When CaBi2PtO6 (R3) is calculated with r2SCAN shifted to the HSE06 gap, the static refractive index n(0) is 2.42, the ε_∞ is 5.86, the refractive index at a wavelength of 589 nm is 2.55, the double refraction at long wavelengths is 0.041, the Δn at 589 nm is 0.052 and the Abbe no. is 13.
We ran r2SCAN shifted to the HSE06 gap + SOC on Ba2AcPaAs4 (P2/m, no. 10) and found that its static refractive index n(0) is 3.49, its ε_∞ is 12.2, its refractive index at a wavelength of 589 nm is 3.21, its double refraction at long wavelengths is 0.245, its Δn at 589 nm is 0.073 and its direct optical absorption onset E_onset at 1 μm⁻¹ is 0.77 eV.
When C12H14Br2N2Zn (C2/c, no. 15) is calculated with r2SCAN+rVV10 shifted to the HSE06 gap, the static refractive index n(0) is 1.77, the ε_∞ is 3.15, the refractive index at a wavelength of 589 nm is 1.81, the double refraction at long wavelengths is 0.154, the Δn at 589 nm is 0.171 and the Abbe no. is 26.
We ran r2SCAN+rVV10 shifted to the HSE06 gap on Rb2LiGdI6 (Fm-3m) and found that its static refractive index n(0) is 1.88, its ε_∞ is 3.54, its refractive index at a wavelength of 589 nm is 1.94, its Abbe no. is 23, its direct optical absorption onset E_onset at 1 μm⁻¹ is 3.84 eV and its calculated onset energy in excess of the band gap E_g is 0.08 eV.
We ran r2SCAN+rVV10 shifted to the HSE06 gap on C19H12O2S2 (C2/c, no. 15) and found that its static refractive index n(0) is 1.98, its ε_∞ is 3.93, its refractive index at a wavelength of 589 nm is 2.09, its double refraction at long wavelengths is 0.441, its Δn at 589 nm is 0.550 and its Abbe no. is 11.
When Fr2SnAs2S6 (P-3m1, no. 164) is calculated with r2SCAN+rVV10 shifted to the HSE06 gap, the static refractive index n(0) is 2.38, the ε_∞ is 5.69, the refractive index at a wavelength of 589 nm is 2.81, the double refraction at long wavelengths is 0.297, the Δn at 589 nm is 0.734 and the direct optical absorption onset E_onset at 1 μm⁻¹ is 2.02 eV.
We ran r2SCAN shifted to the HSE06 gap on SrBiO3 (C2/m) and found that its static refractive index n(0) is 2.52, its ε_∞ is 6.35, its refractive index at a wavelength of 589 nm is 4.63, its double refraction at long wavelengths is 0.102, its Δn at 589 nm is 0.943 and its direct optical absorption onset E_onset at 1 μm⁻¹ is 1.92 eV.
We ran r2SCAN+rVV10 shifted to the HSE06 gap on Cs2NbCl4F2 (I4/mmm, no. 139) and found that its static refractive index n(0) is 1.68, its ε_∞ is 2.83, its refractive index at a wavelength of 589 nm is 1.71, its double refraction at long wavelengths is 0.068, its Δn at 589 nm is 0.082 and its direct optical absorption onset E_onset at 1 μm⁻¹ is 3.17 eV.
We ran r2SCAN+rVV10 shifted to the HSE06 gap on InAlSeS2 (Cmc21, no. 36) and found that its static refractive index n(0) is 2.46, its ε_∞ is 6.03, its refractive index at a wavelength of 589 nm is 2.62, its double refraction at long wavelengths is 0.069, its Δn at 589 nm is 0.068 and its direct optical absorption onset E_onset at 1 μm⁻¹ is 2.78 eV.
When C2H2CuN3 (P-1, no. 2) is calculated with r2SCAN+rVV10 shifted to the HSE06 gap, the static refractive index n(0) is 1.88, the ε_∞ is 3.52, the refractive index at a wavelength of 589 nm is 1.93, the double refraction at long wavelengths is 0.330, the Δn at 589 nm is 0.351 and the Abbe no. is 24.
When K2VTe3O12 (R-3m, no. 166) is calculated with r2SCAN shifted to the HSE06 gap, the static refractive index n(0) is 1.91, the ε_∞ is 3.66, the refractive index at a wavelength of 589 nm is 1.98, the double refraction at long wavelengths is 0.138, the Δn at 589 nm is 0.187 and the direct optical absorption onset E_onset at 1 μm⁻¹ is 2.74 eV.
When K3La2InS6 (C2/m, no. 12) is calculated with r2SCAN+rVV10 shifted to the HSE06 gap, the static refractive index n(0) is 2.21, the ε_∞ is 4.86, the refractive index at a wavelength of 589 nm is 2.33, the double refraction at long wavelengths is 0.129, the Δn at 589 nm is 0.182 and the Abbe no. is 11.